| Compound | Symmetry | Method | Result |
|---|---|---|---|
| Ca₄In₂N | #141 | GGA-PBE | volume of the unit cell (Z = 4) 707.3 Å³ |
| CaAu₄Al | #63 | r²SCAN | volume of the unit cell (24 atoms) 466.8 Å³; volume per atom 19.45 Å³ |
| SnSi₃CGe₃ | #8 | SevenNet-0 (machine-learned potential) | volume of the unit cell (16 atoms) 317.4 Å³; volume per atom 19.84 Å³ |
| V₂Pt₃Zn | #123 | PET-OMAD-S (machine-learned potential) | volume of the unit cell (Z = 1) 83.01 Å³ |
| ZnCdHg8S4Se6 | C222 | SevenNet-l3i5+D3(BJ) (machine-learned potential) | volume of the unit cell (40 atoms) 1088 Å³ |
| In₃NP₂ | #156 | r²SCAN | volume of the unit cell (6 atoms) 133.1 Å³ |
| MgCd₂ZnTe₄ | #8 | GGA-PBEsol | volume of the unit cell 518.1 Å³; number of formula units Z 2 |
| BaGeN | #12 | r²SCAN | volume of the unit cell 279.5 Å³; number of atoms in the cell 12 |